DFT results

With DFT-r2SCAN, we obtain for a random substitutional alloy of Ti$_{0.75}$Fe$_{2.25}$AlC in Pm$\bar{3}$m an average Ti–C nearest-neighbor distance of 2.06 Å and an average Fe–C nearest-neighbor distance of 1.93 Å.